First-principles data

formula; symmetry; theory; result
MoWC2; #194; PBEsol; volume of the conventional unit cell (8 atoms) 82.41 Å³
NiRuHfSi2; #66; r2SCAN; "unit-cell volume 286.6 Å³; number of formula units Z 4"
In2Sc3La3C2; #115; PET-MAD-S 1.6 (machine-learned potential); "unit-cell volume 237.8 Å³; number of atoms in the cell 10"
Sn2Al2CuAs5; #5; r2SCANh; volume of the conventional unit cell (20 atoms) 485.0 Å³
potassium metasilicate; #64; r2SCAN; cell volume (Z = 8) 752.2 Å³
InPS4; #82; revPBE; unit cell volume (12 atoms) 337.4 Å³
MnRbTe2; #119; PBEsol; "conventional cell volume 264.6 Å³; number of formula units Z 2"
InAlP2; P3m1; GFN1-xTB (tight binding); "volume of the unit cell 191.4 Å³; number of atoms in the cell 8"
Al3AuIn3Ge2; #189; MACE-MPA-0 (machine-learned potential); unit cell volume (Z = 1) 188.4 Å³
alumina; #148; PBEsol; unit cell volume (hexagonal axes, 30 atoms) 270.0 Å³
Hf18C12Te5; P-31m; r2SCAN; "cell volume V (Z = 1) 564.2 Å³; volume per atom 16.12 Å³"
B2 PtTi; #221; LDA; "unit-cell volume 30.19 Å³; number of atoms in the cell 2"